DFT results

According to DFT-r2SCAN, RaLa₂F₈ [C2/m] has a shortest La–F bond length of 2.38 Å and a shortest Ra–F bond length of 2.79 Å. According to r2SCAN shifted to the HSE06 gap, KSb₃O₄Br₂ [Amm2] has an energy at which direct absorption first reaches 1 per micrometre of 3.19 eV, a calculated absorption onset energy minus bandgap of 0.51 eV, an energy at which direct absorption first reaches 10 per micrometre of 3.62 eV, an α at 589 nm (direct transitions only) of 0.00 per μm and an ideal solar cell efficiency η (thickness L = 0.5 μm, direct absorption) of 2.3 %. At the PBEsol+SOC level, ZnMnSi [P4/nmm] (remark: not the ground state) shows a calculated energy band gap of 0.00 eV. At the DFT (LDA) level, Pb₂SrS₃ [Immm] shows a hole conductivity effective mass (directional harmonic mean) of 0.222 m_0. According to DFT-HSE06, Cs2TcF6 [P-3m1] has a calculated energy band gap of 4.49 eV. According to HSE06 with spin–orbit coupling, n-type carriers in epsilon-Ag₂V₄O₁₁ has a S at carrier concentration 1e+18 cm⁻³ and T = 900 K of -718 μV/K, a S at carrier concentration 1e+19 cm⁻³ and T = 900 K of -520 μV/K, a S at carrier concentration 1e+20 cm⁻³ and T = 900 K of -321 μV/K and a S at carrier concentration 1e+21 cm⁻³ and T = 900 K of -119 μV/K. At the RPBE level, ScZr2Ru4Bi [I4/mmm] shows an adsorption energy of atomic nitrogen at the GGA-RPBE level of -1.21 eV. According to DFT (LDA), CoTeI [Pmmn] (under uniaxial strain of +0.8% in the [100] direction) has a density of states within about 0.2 eV of the Fermi energy of 0.498 states/eV per atom, a ΔE vs. the undeformed cell of 0.610 meV atom⁻¹ and a uniaxial stress (tension positive) of 0.982 GPa.